DFT results

* MgB9N [R-3m], P substitutional on N (P_N): r2SCAN with HSE06 band edges unpaired-spin count for q = +1 1, unpaired-spin count for q = 0 0.00